Calculated properties

cubic YbCsBr3 (space group Pm-3m, #221), n-type carriers
functional: HSE06+SOC
Seebeck coefficient at 300 K and a carrier concentration of 1e+18 cm⁻³: -352 μV/K
Seebeck coefficient at 300 K and a carrier concentration of 1e+19 cm⁻³: -165 μV/K
Seebeck coefficient at 300 K and a carrier concentration of 1e+20 cm⁻³: -46 μV/K

triclinic AuY3O6 (space group P-1, #2), holes in the valence band
functional: HSE06+SOC
Seebeck coefficient at 300 K and a carrier concentration of 1e+18 cm⁻³: 642 μV/K
Seebeck coefficient at 300 K and a carrier concentration of 1e+19 cm⁻³: 446 μV/K
Seebeck coefficient at 300 K and a carrier concentration of 1e+20 cm⁻³: 261 μV/K
Seebeck coefficient at 300 K and a carrier concentration of 1e+21 cm⁻³: 119 μV/K

argyrodite Li6O5PCl, n-type carriers
functional: r2SCAN+SOC
Seebeck coefficient at 300 K and a carrier concentration of 1e+18 cm⁻³: -424 μV/K
Seebeck coefficient at 300 K and a carrier concentration of 1e+19 cm⁻³: -232 μV/K
Seebeck coefficient at 300 K and a carrier concentration of 1e+20 cm⁻³: -79 μV/K

hexagonal BaGaBO3F2 (space group P63/m, #176), holes in the valence band
functional: r2SCAN+SOC
Seebeck coefficient at 300 K and a carrier concentration of 1e+18 cm⁻³: 773 μV/K
Seebeck coefficient at 300 K and a carrier concentration of 1e+19 cm⁻³: 575 μV/K
Seebeck coefficient at 300 K and a carrier concentration of 1e+20 cm⁻³: 376 μV/K
Seebeck coefficient at 300 K and a carrier concentration of 1e+21 cm⁻³: 179 μV/K

orthorhombic Ga2Sr3P4 (space group Pnnm, #58), n-type carriers
functional: r2SCAN+SOC
remark: The undoped crystal's own electrons and holes change the coefficient by 10 μV/K or more up to 10¹⁸ per cm³ at 900 K, and the second set's often at heavier doping and lower temperature too. Those values hang on the gap, and on giving electrons and holes the same relaxation time. r2SCAN usually makes a gap too narrow. HSE06 gives these bands a gap of 1.20 eV
Seebeck coefficient at 300 K and a carrier concentration of 1e+18 cm⁻³: -490 μV/K
Seebeck coefficient at 300 K and a carrier concentration of 1e+19 cm⁻³: -295 μV/K
Seebeck coefficient at 300 K and a carrier concentration of 1e+20 cm⁻³: -120 μV/K
Seebeck coefficient at 300 K and a carrier concentration of 1e+21 cm⁻³: -16 μV/K

tetragonal Mg4BaGe3 (space group P4/mmm, #123), n-type carriers
functional: HSE06+SOC
Seebeck coefficient at 300 K and a carrier concentration of 1e+18 cm⁻³: 36 μV/K
Seebeck coefficient at 300 K and a carrier concentration of 1e+19 cm⁻³: 33 μV/K
Seebeck coefficient at 300 K and a carrier concentration of 1e+20 cm⁻³: -12 μV/K
Seebeck coefficient at 300 K and a carrier concentration of 1e+21 cm⁻³: -20 μV/K

orthorhombic ZrSe5 (space group Cmcm, #63), holes in the valence band
functional: r2SCAN+SOC
remark: The undoped crystal's own electrons and holes change the coefficient by 10 μV/K or more up to 10¹⁸ per cm³ at 300 K, up to 10¹⁹ at 600 K and up to 10²⁰ at 900 K, and the second set's often at heavier doping and lower temperature too. Those values, of which some even have their sign reversed, hang on the gap, and on giving electrons and holes the same relaxation time. r2SCAN usually makes a gap too narrow. HSE06 gives these bands a gap of 0.19 eV
Seebeck coefficient at 300 K and a carrier concentration of 1e+18 cm⁻³: 185 μV/K
Seebeck coefficient at 300 K and a carrier concentration of 1e+19 cm⁻³: 194 μV/K
Seebeck coefficient at 300 K and a carrier concentration of 1e+20 cm⁻³: 46 μV/K

tetragonal Mg2SrBaF8 (space group I-4, #82), n-type carriers
functional: r2SCAN+SOC
Seebeck coefficient at 300 K and a carrier concentration of 1e+18 cm⁻³: -413 μV/K
Seebeck coefficient at 300 K and a carrier concentration of 1e+19 cm⁻³: -221 μV/K
Seebeck coefficient at 300 K and a carrier concentration of 1e+20 cm⁻³: -73 μV/K

BiSc(BO3)2 (space group R-3), holes
functional: HSE06+SOC
Seebeck coefficient at 300 K and a carrier concentration of 1e+18 cm⁻³: 727 μV/K
Seebeck coefficient at 300 K and a carrier concentration of 1e+19 cm⁻³: 528 μV/K
Seebeck coefficient at 300 K and a carrier concentration of 1e+20 cm⁻³: 332 μV/K
Seebeck coefficient at 300 K and a carrier concentration of 1e+21 cm⁻³: 147 μV/K

Ga(SO4)F (space group C2/c), electrons
functional: r2SCAN+SOC
Seebeck coefficient at 300 K and a carrier concentration of 1e+18 cm⁻³: -407 μV/K
Seebeck coefficient at 300 K and a carrier concentration of 1e+19 cm⁻³: -216 μV/K
Seebeck coefficient at 300 K and a carrier concentration of 1e+20 cm⁻³: -70 μV/K

rhombohedral Sc6TeO12 (space group R-3, #148), n-type carriers
functional: HSE06+SOC
Seebeck coefficient at 300 K and a carrier concentration of 1e+18 cm⁻³: -577 μV/K
Seebeck coefficient at 300 K and a carrier concentration of 1e+19 cm⁻³: -380 μV/K
Seebeck coefficient at 300 K and a carrier concentration of 1e+20 cm⁻³: -195 μV/K
Seebeck coefficient at 300 K and a carrier concentration of 1e+21 cm⁻³: -65 μV/K

rhombohedral Ba2MgB2O6 (space group R-3m, #166), holes in the valence band
functional: HSE06+SOC
Seebeck coefficient at 300 K and a carrier concentration of 1e+18 cm⁻³: 569 μV/K
Seebeck coefficient at 300 K and a carrier concentration of 1e+19 cm⁻³: 372 μV/K
Seebeck coefficient at 300 K and a carrier concentration of 1e+20 cm⁻³: 186 μV/K
Seebeck coefficient at 300 K and a carrier concentration of 1e+21 cm⁻³: 56 μV/K

monoclinic CuSi2P3 (space group Cc, #9), holes in the valence band
functional: r2SCAN+SOC
remark: The undoped crystal's own electrons and holes change the coefficient by 10 μV/K or more up to 10¹⁸ per cm³ at 600 K and up to 10¹⁹ at 900 K, and the second set's often at heavier doping and lower temperature too. Those values, of which some even have their sign reversed, hang on the gap, and on giving electrons and holes the same relaxation time. r2SCAN usually makes a gap too narrow. HSE06 gives these bands a gap of 0.98 eV
Seebeck coefficient at 300 K and a carrier concentration of 1e+18 cm⁻³: 548 μV/K
Seebeck coefficient at 300 K and a carrier concentration of 1e+19 cm⁻³: 352 μV/K
Seebeck coefficient at 300 K and a carrier concentration of 1e+20 cm⁻³: 167 μV/K
Seebeck coefficient at 300 K and a carrier concentration of 1e+21 cm⁻³: 31 μV/K

Ba2HfTiO6 (space group P4mm), electrons
functional: HSE06+SOC
Seebeck coefficient at 300 K and a carrier concentration of 1e+18 cm⁻³: -491 μV/K
Seebeck coefficient at 300 K and a carrier concentration of 1e+19 cm⁻³: -295 μV/K
Seebeck coefficient at 300 K and a carrier concentration of 1e+20 cm⁻³: -124 μV/K
Seebeck coefficient at 300 K and a carrier concentration of 1e+21 cm⁻³: -40 μV/K

orthorhombic IrTaSi (space group Pnma, #62), holes in the valence band
functional: r2SCAN+SOC
remark: The undoped crystal's own electrons and holes change the coefficient by 10 μV/K or more up to 10²¹ per cm³ at 300 K, up to 10²¹ at 600 K and up to 10²¹ at 900 K, and the second set's often at heavier doping and lower temperature too. Those values, of which some even have their sign reversed, hang on the overlap, and on giving electrons and holes the same relaxation time. HSE06 gives these bands no gap
Seebeck coefficient at 300 K and a carrier concentration of 1e+18 cm⁻³: 0 μV/K
Seebeck coefficient at 300 K and a carrier concentration of 1e+19 cm⁻³: 0 μV/K
Seebeck coefficient at 300 K and a carrier concentration of 1e+20 cm⁻³: 0 μV/K
Seebeck coefficient at 300 K and a carrier concentration of 1e+21 cm⁻³: 1 μV/K

cubic In5AgS8 (space group F-43m, #216), n-type carriers
functional: r2SCAN+SOC
remark: The undoped crystal's own electrons and holes change the coefficient by 10 μV/K or more up to 10¹⁸ per cm³ at 600 K and up to 10¹⁹ at 900 K, and the second set's often at heavier doping and lower temperature too. Those values hang on the gap, and on giving electrons and holes the same relaxation time. r2SCAN usually makes a gap too narrow. HSE06 gives these bands a gap of 0.95 eV
Seebeck coefficient at 300 K and a carrier concentration of 1e+18 cm⁻³: -232 μV/K
Seebeck coefficient at 300 K and a carrier concentration of 1e+19 cm⁻³: -82 μV/K
Seebeck coefficient at 300 K and a carrier concentration of 1e+20 cm⁻³: -23 μV/K

Na2Mg(SO3)2·2H2O (space group P-1), electrons
functional: r2SCAN+SOC
Seebeck coefficient at 300 K and a carrier concentration of 1e+18 cm⁻³: -542 μV/K
Seebeck coefficient at 300 K and a carrier concentration of 1e+19 cm⁻³: -346 μV/K
Seebeck coefficient at 300 K and a carrier concentration of 1e+20 cm⁻³: -168 μV/K
Seebeck coefficient at 300 K and a carrier concentration of 1e+21 cm⁻³: -62 μV/K

C5A3 (C5A3), holes in the valence band
functional: r2SCAN+SOC
remark: The holes are so heavy that they may hop rather than move in bands, which the calculation assumes
Seebeck coefficient at 300 K and a carrier concentration of 1e+18 cm⁻³: 753 μV/K
Seebeck coefficient at 300 K and a carrier concentration of 1e+19 cm⁻³: 555 μV/K
Seebeck coefficient at 300 K and a carrier concentration of 1e+20 cm⁻³: 356 μV/K
Seebeck coefficient at 300 K and a carrier concentration of 1e+21 cm⁻³: 158 μV/K

beta-zinc tetraborate, n-type carriers
functional: HSE06+SOC
Seebeck coefficient at 300 K and a carrier concentration of 1e+18 cm⁻³: -442 μV/K
Seebeck coefficient at 300 K and a carrier concentration of 1e+19 cm⁻³: -248 μV/K
Seebeck coefficient at 300 K and a carrier concentration of 1e+20 cm⁻³: -90 μV/K
Seebeck coefficient at 300 K and a carrier concentration of 1e+21 cm⁻³: -25 μV/K

rhombohedral SrZnSe2O8 (space group R-3, #148), holes in the valence band
functional: r2SCAN+SOC
remark: The holes are so heavy that they may hop rather than move in bands, which the calculation assumes
Seebeck coefficient at 300 K and a carrier concentration of 1e+18 cm⁻³: 818 μV/K
Seebeck coefficient at 300 K and a carrier concentration of 1e+19 cm⁻³: 620 μV/K
Seebeck coefficient at 300 K and a carrier concentration of 1e+20 cm⁻³: 421 μV/K
Seebeck coefficient at 300 K and a carrier concentration of 1e+21 cm⁻³: 222 μV/K

monoclinic PdP2 (palladium diphosphide) (space group C2/c, #15), holes in the valence band
functional: r2SCAN+SOC
remark: The undoped crystal's own electrons and holes change the coefficient by 10 μV/K or more up to 10¹⁸ per cm³ at 600 K and up to 10¹⁹ at 900 K, and the second set's often at heavier doping and lower temperature too. Those values, of which some even have their sign reversed, hang on the gap, and on giving electrons and holes the same relaxation time. r2SCAN usually makes a gap too narrow. HSE06 gives these bands a gap of 0.99 eV
Seebeck coefficient at 300 K and a carrier concentration of 1e+18 cm⁻³: 612 μV/K
Seebeck coefficient at 300 K and a carrier concentration of 1e+19 cm⁻³: 415 μV/K
Seebeck coefficient at 300 K and a carrier concentration of 1e+20 cm⁻³: 224 μV/K
Seebeck coefficient at 300 K and a carrier concentration of 1e+21 cm⁻³: 76 μV/K

tetragonal ZnBeSi2P4 (space group I-4, #82), n-type carriers
functional: HSE06+SOC
Seebeck coefficient at 300 K and a carrier concentration of 1e+18 cm⁻³: -495 μV/K
Seebeck coefficient at 300 K and a carrier concentration of 1e+19 cm⁻³: -301 μV/K
Seebeck coefficient at 300 K and a carrier concentration of 1e+20 cm⁻³: -128 μV/K
Seebeck coefficient at 300 K and a carrier concentration of 1e+21 cm⁻³: -35 μV/K

B-vanadia (space group C2/c, #15), holes in the valence band
functional: r2SCAN+SOC
Seebeck coefficient at 300 K and a carrier concentration of 1e+18 cm⁻³: 642 μV/K
Seebeck coefficient at 300 K and a carrier concentration of 1e+19 cm⁻³: 444 μV/K
Seebeck coefficient at 300 K and a carrier concentration of 1e+20 cm⁻³: 251 μV/K
Seebeck coefficient at 300 K and a carrier concentration of 1e+21 cm⁻³: 88 μV/K

beta-magnesium molybdate (space group C2/m, #12), holes in the valence band
functional: r2SCAN+SOC
remark: The holes are so heavy that they may hop rather than move in bands, which the calculation assumes
Seebeck coefficient at 300 K and a carrier concentration of 1e+18 cm⁻³: 730 μV/K
Seebeck coefficient at 300 K and a carrier concentration of 1e+19 cm⁻³: 532 μV/K
Seebeck coefficient at 300 K and a carrier concentration of 1e+20 cm⁻³: 335 μV/K
Seebeck coefficient at 300 K and a carrier concentration of 1e+21 cm⁻³: 144 μV/K

monoclinic CdCu2GeSe2S2 (space group C2, #5), n-type carriers
functional: r2SCAN+SOC
remark: The undoped crystal's own electrons and holes change the coefficient by 10 μV/K or more up to 10¹⁸ per cm³ at 600 K and up to 10¹⁹ at 900 K, and the second set's often at heavier doping and lower temperature too. Those values hang on the gap, and on giving electrons and holes the same relaxation time. r2SCAN usually makes a gap too narrow. HSE06 gives these bands a gap of 1.18 eV
Seebeck coefficient at 300 K and a carrier concentration of 1e+18 cm⁻³: -200 μV/K
Seebeck coefficient at 300 K and a carrier concentration of 1e+19 cm⁻³: -70 μV/K
Seebeck coefficient at 300 K and a carrier concentration of 1e+20 cm⁻³: -30 μV/K

α-PbMgNa2, holes in the valence band
functional: HSE06+SOC
Seebeck coefficient at 300 K and a carrier concentration of 1e+19 cm⁻³: 4 μV/K
Seebeck coefficient at 300 K and a carrier concentration of 1e+20 cm⁻³: 11 μV/K

Ba4Zr3TiO12 (space group P4/mmm), electrons
functional: HSE06+SOC
Seebeck coefficient at 300 K and a carrier concentration of 1e+18 cm⁻³: -469 μV/K
Seebeck coefficient at 300 K and a carrier concentration of 1e+19 cm⁻³: -271 μV/K
Seebeck coefficient at 300 K and a carrier concentration of 1e+20 cm⁻³: -86 μV/K

monoclinic ZnMg5O6 (space group C2/m, #12), n-type carriers
functional: HSE06+SOC
Seebeck coefficient at 300 K and a carrier concentration of 1e+18 cm⁻³: -357 μV/K
Seebeck coefficient at 300 K and a carrier concentration of 1e+19 cm⁻³: -171 μV/K
Seebeck coefficient at 300 K and a carrier concentration of 1e+20 cm⁻³: -49 μV/K

tetragonal Bi2SmO4I (space group P4/mmm, #123), holes in the valence band
functional: hybrid DFT (HSE06)
Seebeck coefficient at 300 K and a carrier concentration of 1e+18 cm⁻³: 604 μV/K
Seebeck coefficient at 300 K and a carrier concentration of 1e+19 cm⁻³: 406 μV/K
Seebeck coefficient at 300 K and a carrier concentration of 1e+20 cm⁻³: 209 μV/K
Seebeck coefficient at 300 K and a carrier concentration of 1e+21 cm⁻³: 54 μV/K

orthorhombic C3H4AgN3 (space group Pna21, #33), n-type carriers
functional: r2SCAN+SOC
Seebeck coefficient at 300 K and a carrier concentration of 1e+18 cm⁻³: -537 μV/K
Seebeck coefficient at 300 K and a carrier concentration of 1e+19 cm⁻³: -341 μV/K
Seebeck coefficient at 300 K and a carrier concentration of 1e+20 cm⁻³: -166 μV/K
Seebeck coefficient at 300 K and a carrier concentration of 1e+21 cm⁻³: -83 μV/K

monoclinic MoLu2O6 (space group C2/c, #15), holes in the valence band
functional: r2SCAN+SOC
Seebeck coefficient at 300 K and a carrier concentration of 1e+18 cm⁻³: 666 μV/K
Seebeck coefficient at 300 K and a carrier concentration of 1e+19 cm⁻³: 467 μV/K
Seebeck coefficient at 300 K and a carrier concentration of 1e+20 cm⁻³: 266 μV/K
Seebeck coefficient at 300 K and a carrier concentration of 1e+21 cm⁻³: 51 μV/K

rhombohedral GaMg2BiO6 (space group R3, #146), n-type carriers
functional: HSE06+SOC
Seebeck coefficient at 300 K and a carrier concentration of 1e+18 cm⁻³: -367 μV/K
Seebeck coefficient at 300 K and a carrier concentration of 1e+19 cm⁻³: -180 μV/K
Seebeck coefficient at 300 K and a carrier concentration of 1e+20 cm⁻³: -54 μV/K